Q: What does DFT-LDA give for B4C [No. 8]?
A: The ε(0) is 8.
Measurements on B4C (rhombohedral, R-3m) find a static permittivity of 10.

Q: What does r2SCAN meta-GGA give for Ca2Pd2Au5In [No. 127]?
A: The L* is 81, the CIELAB a* is 5, the CIE b* is 8 and the C* is 10.

Q: What does r2SCAN meta-GGA give for WCrIr6 [No. 123]?
A: The W spin moment magnitude (with SOC) is 0.18 μB, the Cr spin moment magnitude (with SOC) is 2.64 μB and the total spin moment (SOC included) is 2.20 μB per formula unit.

Q: What does r2SCAN+rVV10 shifted to the HSE06 gap give for Ac2ONBr [No. 119]?
A: The n_o(589 nm) is 2.36 and the refractive index n in the crystallographic c direction at λ = 589 nm is 2.27.

Task: estimate the r2SCAN meta-GGA result for La6Ru2N [P21/c].
Answer: electronic DOS at the Fermi energy 0.76 per eV per atom

Task: estimate the rVV10 result for C14H24Ge2 [C2/m] (remark: doubtful).
Answer: effective mass of electrons 2.22 m0

Task: estimate the WC result for Ba2SbVN4 [P4mm].
Answer: DOS within ~0.2 eV of E_F 0.287 states/eV per atom

Task: estimate the r2SCAN meta-GGA result for Ba2RhHfO6 [No. 225].
Answer: Rh spin moment magnitude (with SOC) 0.48 μB and total spin moment (SOC included) 0.98 μB per formula unit